Calculated properties

* Pt₄RhCeSi (space group P4/mmm): GGA-PBEsol atomic volume 16.2 Å^3/atom
* divanadium pentoxide (space group P2₁2₁2₁): r2SCAN, of the electrons alone, at long wavelengths refraction index 2.258, birefringence Δn 0.029; vs lab value: V2O5 (Pmmn): refractive index 2.42